Simulation summary

Within DFT-r2SCAN, Al<sub>2</sub>Mg<sub>3</sub>S<sub>6</sub> (R3) is found to have a unit cell volume (hexagonal axes, Z = 3) of 756.7 Å³. Within PBE+D3(BJ), InB3N4 (Pmm2) is found to have a unit-cell volume (8 atoms) of 89.40 Å³. Within DFT-r2SCAN, Ni2FeGe (Fm-3m) is found to have a cell volume V of 186.2 Å³ and a number of atoms in the cell of 16. PrCoB (P4/nmm) was studied in r2SCAN+rVV10, where its conventional cell volume equals 103.3 Å³, its number of atoms in the cell equals 6 and its volume per atom equals 17.21 Å³. Within DFT-PBEsol, Ir8PdPt (P4/m) is found to have a volume of the unit cell (10 atoms) of 141.8 Å³. Within PBE+U, CrCsF<sub>10</sub>Sc<sub>2</sub> (Pmma) is found to have a cell volume of 419.4 Å³ and a number of atoms in the cell of 28. Within DFT-r2SCAN, Na2SnF6 (P-31m) is found to have a conventional cell volume (Z = 1) of 121.1 Å³. La<sub>4</sub>PtRu (C2/c) was studied in DFT-r2SCAN, where its unit cell volume equals 769.9 Å³ and its number of formula units Z equals 4.